SiSe2 (P42/mnm) | PBEsol | cell volume: 126.1 Å³ | number of formula units Z: 2 | volume per atom: 21.01 Å³
CdGaSbSe (R3m) | PBEsol | unit cell volume (hexagonal axes, 12 atoms): 339.9 Å³
LuCo2As2 (I4/mmm) | SevenNet-l3i5 (machine-learned potential) | volume of the conventional unit cell: 156.6 Å³ | number of atoms in the cell: 10
Li2ZrF6 (P-31m) | RPBE | volume of the unit cell: 111.1 Å³ | number of formula units Z: 1 | volume per atom: 12.34 Å³
Sc6TeSe (Amm2) | r2SCAN | unit cell volume: 359.9 Å³ | number of atoms in the cell: 16 | volume per atom: 22.50 Å³
Ba3Ti2O7 (I4/mmm) | r2SCAN+D3(BJ)-ATM | unit-cell volume (24 atoms): 339.5 Å³
TlIrCrO6 (P312) | SOGGA (remark: doubtful) | volume of the unit cell: 105.7 Å³ | number of formula units Z: 1
Ho2Ni3Si5 (Ibam) | PBE | conventional cell volume: 597.2 Å³ | number of atoms in the cell: 40 | volume per atom: 14.93 Å³
Sc2Mn3Cd4 (Fmmm) | r2SCAN | volume of the unit cell (Z = 4): 700.3 Å³
Sc2GaN3 (I4/mmm) | PET-OMat-S (machine-learned potential) | cell volume: 132.9 Å³ | number of formula units Z: 2
CuGaW2O8 (C2/c) | PBEsol | conventional cell volume: 512.4 Å³ | number of formula units Z: 4
LaIr2AsSi (I4mm) | WC | cell volume: 177.5 Å³ | number of atoms in the cell: 10 | volume per atom: 17.75 Å³
In2GaP3 (I-4m2) | MACE-MPA-0 (machine-learned potential) | unit-cell volume (Z = 2): 296.7 Å³
Ba2Zn2PBiO (P1) | r2SCAN | volume of the unit cell: 171.3 Å³ | number of atoms in the cell: 7
Hf2PdCu (P4/mmm) | r2SCAN | unit-cell volume: 69.45 Å³ | number of formula units Z: 1 | volume per atom: 17.36 Å³
CdHgZn6Se8 (P3m1) | PBEsol | conventional cell volume: 380.6 Å³ | number of atoms in the cell: 16
Cs2BrCl (R-3m) | r2SCAN | unit cell volume (hexagonal axes): 550.4 Å³ | number of formula units Z: 3
wurtzite HgTe | MACE-MPA-0 (machine-learned potential) | conventional cell volume: 148.4 Å³ | number of atoms in the cell: 4
Ga4As3Sb (R3m) | r2SCAN | unit cell volume (hexagonal axes): 581.9 Å³ | number of formula units Z: 3
Mg4In3Ga2 (C2/m) | PBEsol | unit cell volume (18 atoms): 382.1 Å³
B2 NiGa (Pm-3m) | revTPSS | unit cell volume: 23.60 Å³ | number of formula units Z: 1
Y2ZnSe4 (Fd-3m) | HSE06+D3 | volume of the conventional unit cell (Z = 8): 1447 Å³ | volume per atom: 25.84 Å³
Zr2Cu2Si2AsP (P4mm) | PET-OMat-S (machine-learned potential) | unit cell volume (8 atoms): 126.2 Å³
NaAu3ZrTe4 (P-42m) | r2SCAN | conventional cell volume: 275.0 Å³ | number of atoms in the cell: 9
SnPbZrTiO6 (Pmm2) | PBE | unit cell volume: 144.0 Å³ | number of atoms in the cell: 10
Ga6AlP7 (R3m) | GFN1-xTB (tight binding) | conventional cell volume (hexagonal axes, 42 atoms): 938.3 Å³
InGaAsSb (Pmm2) | SevenNet-l3i5+D3(BJ) (machine-learned potential) | cell volume V (8 atoms): 228.6 Å³ | volume per atom: 28.58 Å³
WSe4 (P4/mcc) | SG4 | unit-cell volume: 215.6 Å³ | number of atoms in the cell: 10
alpha-Al4SiC4 | r2SCAN | unit cell volume (Z = 2): 201.2 Å³
Ba2FeP2F (P-4m2) | r2SCAN | volume of the unit cell: 148.7 Å³ | number of atoms in the cell: 6
TbCoBi3 (Pbcm) | PBE | cell volume: 511.0 Å³ | number of atoms in the cell: 20
Sr2CoPdN (P4/mmm) | SG4 | volume of the conventional unit cell: 98.46 Å³ | number of atoms in the cell: 5 | volume per atom: 19.69 Å³